When HfGaAl (Imma, no. 74) is calculated with r²SCAN, the interband contribution to ε<sub>2</sub> at 3 eV is 22 and the interband contribution to ε<sub>2</sub> at 5 eV is 13.

When YAl (Pm-3m) is calculated with vdW-DF-C09 (remark: without LO-TO splitting), the highest optical phonon frequency at Γ is 239 1/cm.

When Na<sub>2</sub>MgCrF<sub>7</sub> (Imma, no. 74) is calculated with r²SCAN+U, the mass per unit volume is 3.15 g/cm³ and the energy relative to competing phases is -2 meV/atom.

When Ba2ZnGe2O7 (P-421m) is calculated with r²SCAN shifted to the HSE06 gap, the zero-frequency electronic refractive index is 1.74, the ε<sub>∞</sub> is 3.03, the n(589 nm) is 1.76, the optical birefringence (λ → ∞) is 0.029, the birefringence at 589 nm is 0.030 and the Abbe number (ν<sub>d</sub>) is 47. In the lab, it shows a refractive index of 1.764 (at 589 nm, greatest principal value).